Calculations on Hf4AuZn (P4/mmm) with r2SCAN meta-GGA yield a unit-cell volume of 119.3 Å³ and a number of atoms in the cell of 6.
Calculations on Na5Sn2 (R-3m) with optB86b-vdW yield a unit-cell volume (hexagonal axes) of 563.1 Å³, a number of atoms in the cell of 21 and a volume per atom of 26.81 Å³.
With MACE-MPA-0 (machine-learned potential), we obtain for delta-WN (P-6m2) a unit-cell volume of 19.68 Å³ and a number of formula units Z of 1.
With r2SCANh, we obtain for Sn2NbSb(PO4)6 (R3) a unit-cell volume (hexagonal axes) of 1389 Å³ and a number of atoms in the cell of 102.
Calculations on PdIn (P213) with r2SCAN meta-GGA yield a unit-cell volume of 142.9 Å³ and a number of formula units Z of 4.
Calculations on SnSi2Ge3 (P3m1) with DFT (PBE) yield a unit-cell volume of 147.2 Å³ and a number of formula units Z of 1.
Calculations on SnPbGe4 (Cm) with r2SCAN meta-GGA yield a unit-cell volume of 330.4 Å³ and a number of atoms in the cell of 12.
With HSE06 hybrid DFT, we obtain for Rb2AuCl (R-3m) a unit-cell volume (hexagonal axes) of 490.9 Å³ and a number of atoms in the cell of 12.
Calculations on Be3(SH)2Se2 (Fdd2) with r2SCAN+rVV10 yield a unit-cell volume (Z = 8) of 1143 Å³.
Calculations on RbCdYBr6 (P312) with DFT (PBEsol) yield a unit-cell volume of 334.0 Å³, a number of formula units Z of 1 and a volume per atom of 37.11 Å³.
Calculations on MnNiP (P4/nmm) with r2SCAN+rVV10 yield a unit-cell volume of 73.78 Å³ and a number of formula units Z of 2.
Calculations on CdHgBr4 (P-4m2) with PET-MAD-S 1.6+D3(BJ) (machine-learned potential) yield a unit-cell volume (6 atoms) of 196.4 Å³.
With rev-vdW-DF2, we obtain for ZnPb2SiO5 (P3m1) a unit-cell volume of 129.9 Å³, a number of formula units Z of 1 and a volume per atom of 14.43 Å³.
With DFT-LDA, we obtain for hafnon (HfSiO4) a unit-cell volume (Z = 4) of 252.0 Å³ and a volume per atom of 10.50 Å³.
Calculations on Rb2Nb40Sb11Te4I2 (Imm2) with r2SCAN+rVV10 yield a unit-cell volume of 2548 Å³, a number of formula units Z of 2 and a volume per atom of 21.59 Å³.
With r2SCAN+U, we obtain for olivine FePO4 a unit-cell volume (Z = 4) of 275.5 Å³.